InAl2Sb3 (space group Cc) / r2SCAN + spin-orbit coupling (remark: The undoped crystal's own electrons and holes change the coefficient by 10 μV/K or more up to 10¹⁸ per cm³ at 900 K, and the second set's often at heavier doping and lower temperature too. Those values hang on the gap, and on giving electrons and holes the same relaxation time. r2SCAN usually makes a gap too narrow. HSE06 gives these bands a gap of 1.39 eV) / intrinsic conductivity per unit relaxation time (σ/τ) along the best-conducting principal axis at T = 600 K: 0.00015 ×10¹⁸ per Ω m s / intrinsic conductivity per unit relaxation time (σ/τ) along the best-conducting principal axis at T = 900 K: 0.012 ×10¹⁸ per Ω m s / second-largest eigenvalue of the σ/τ tensor at zero doping and 600 K: 0.00013 ×10¹⁸ per Ω m s / second-largest eigenvalue of the σ/τ tensor at zero doping and 900 K: 0.010 ×10¹⁸ per Ω m s / relaxation-time-normalized conductivity at 600 K (undoped, third-highest principal value): 0.00012 ×10¹⁸ per Ω m s / relaxation-time-normalized conductivity at 900 K (undoped, third-highest principal value): 0.0094 ×10¹⁸ per Ω m s